| Compound | Symmetry | Method | Remark | Cell volume [Å³] | Number of atoms in the cell |
|---|---|---|---|---|---|
| AuC6 | P6/mmm | r2SCAN+SOC | doubtful: it relaxed to a cell whose proportions differ from the given one's by over 8% | 94.48 | 7 |